Computed values

compound & symmetry & functional & result \\
\hline
La$_2$PbBr$_2$ & R$\bar{3}$m, no. 166 & r²SCAN+rVV10 & occupied La 4f band centre relative to the VBM -1.49 eV; number of electrons in occupied 4p states per Br atom 5.3; occupied Br 4p band centre relative to the VBM -4.50 eV \\
MnMgTlCl$_5$ & C2/c, no. 15 & r²SCAN+U+rVV10 & occupied Cl 3p band centre relative to the VBM -2.02 eV \\
RuGd$_7$I$_{12}$ & R$\bar{3}$, no. 148 & r²SCAN+rVV10 & occupied I 5p band centre relative to the VBM -4.42 eV \\
VScRbCl$_6$ & P$\bar{3}$1c, no. 163 & r²SCAN+U+rVV10 & occupied Cl 3p band centre relative to the VBM -3.59 eV \\
KAgSeCl6 & P312 & r²SCAN+rVV10 & occupied Cl 3p band centre relative to the VBM -2.46 eV \\
PaLiCS & R$\bar{3}$m, no. 166 & r2SCAN & occupied S 3p band centre relative to the VBM -3.71 eV \\
In$_2$AgPo$_3$I & Cm, no. 8 & r²SCAN+rVV10 & occupied Po 6p band centre relative to the VBM -2.48 eV; number of electrons in occupied 5p states per I atom 5.3; occupied I 5p band centre relative to the VBM -2.94 eV \\
AuGdBaS$_3$ & Cmcm, no. 63 & r2SCAN & occupied Au 5d band centre relative to the VBM -3.67 eV; number of electrons in occupied 3p states per S atom 4.9; occupied S 3p band centre relative to the VBM -2.51 eV \\
defect chalcopyrite CdGa2Te4 & I-4 & r²SCAN+rVV10 & occupied Te 5s band centre relative to the VBM -10.79 eV; number of electrons in occupied 5p states per Te atom 4.4; occupied Te 5p band centre relative to the VBM -2.20 eV \\
Pb$_2$BaGeCl$_8$ & P2/m, no. 10 & r²SCAN+rVV10 & occupied Ge 4s band centre relative to the VBM -5.55 eV; number of electrons in occupied 4p states per Ge atom 1.4; number of electrons in occupied 3p states per Cl atom 5.5; occupied Cl 3p band centre relative to the VBM -1.66 eV \\
Tl2Cr2TeS6 & C2/m & r2SCAN & occupied Te 5s band centre relative to the VBM -11.82 eV; number of electrons in occupied 5p states per Te atom 2.9; number of electrons in occupied 3p states per S atom 4.6; occupied S 3p band centre relative to the VBM -3.48 eV \\
SnAg$_2$RaS$_4$ & I222, no. 23 & r²SCAN+rVV10 & occupied S 3p band centre relative to the VBM -3.38 eV \\